Calculated properties

compound, space group, theory, result
Mg2InC, C2/m, DFT (r2SCAN), unit cell volume 846.2 Å³; number of atoms in the cell 48; volume per atom 17.63 Å³
CrVO5, Cm, r2SCAN+U, unit-cell volume 181.7 Å³; number of atoms in the cell 14
CuW2O6, Fm-3m, DFT-PBEsol, unit cell volume 450.5 Å³; number of atoms in the cell 36; volume per atom 12.51 Å³
Pb2CGe, P63mc, LAK, conventional cell volume (8 atoms) 216.0 Å³
Li2V3O7, P1, hybrid DFT (HSE06), unit cell volume 123.6 Å³; number of atoms in the cell 12
CaIrPd, Imma, hybrid DFT (HSE06), conventional cell volume 219.2 Å³; number of formula units Z 4
Sc2HfIr2, P-3m1, PET-OMAD-S (machine-learned potential), unit-cell volume (Z = 1) 96.55 Å³
rock-salt YN, Fm-3m, DFT-PBE, unit cell volume 118.0 Å³; number of atoms in the cell 8
fluoborite (Mg3(BO3)F3), -, r2SCAN+rVV10, cell volume V 205.8 Å³; number of atoms in the cell 20
Mg2SiO4, Fd-3m, AM05, unit-cell volume 528.7 Å³; number of atoms in the cell 56
BN, Fmm2, GFN1-xTB (tight binding), cell volume V 74.28 Å³; number of atoms in the cell 8; volume per atom 9.286 Å³
K3U3GeS8, R-3m, r2SCAN+rVV10, "conventional cell volume (hexagonal axes, Z = 3) 1232 Å³"
MgHg2S3, Cm, DFT-PBEsol, unit cell volume 584.8 Å³; number of formula units Z 4
2H-CuInO2, P63/mmc, DFT (LDA), unit-cell volume (8 atoms) 106.3 Å³
Rb2SeI2Br4, I4/m, r2SCAN+rVV10, unit-cell volume (18 atoms) 628.2 Å³
Ba3In2BiSb3, Cm, DFT (r2SCAN), volume of the unit cell 677.3 Å³; number of formula units Z 2; volume per atom 37.63 Å³
Y5Bi4Se, I4/m, SevenNet-l3i5 (machine-learned potential), unit-cell volume 608.1 Å³; number of atoms in the cell 20
Rh5Ir, P4/mmm, DFT (r2SCAN), volume of the unit cell 82.81 Å³; number of atoms in the cell 6; volume per atom 13.80 Å³
ZrTa2Si, Cmcm, DFT (r2SCAN), volume of the conventional unit cell (16 atoms) 290.2 Å³
V2Se5, P21/m, HSE06+D3(BJ), volume of the unit cell 301.9 Å³; number of atoms in the cell 14; volume per atom 21.56 Å³
KLi2F3, I4/mmm, DFT (r2SCAN), conventional cell volume 136.2 Å³; number of atoms in the cell 12
Fe2AlVO6, Pna21, r2SCAN+U, cell volume V (Z = 4) 413.2 Å³; volume per atom 10.33 Å³
PbSiSb2, P3m1, PET-MAD-S 1.6 (machine-learned potential), volume of the unit cell (4 atoms) 138.7 Å³
Ti3Ni4, R-3, MACE-MPA-0 (machine-learned potential), volume of the unit cell (hexagonal axes) 556.6 Å³; number of atoms in the cell 42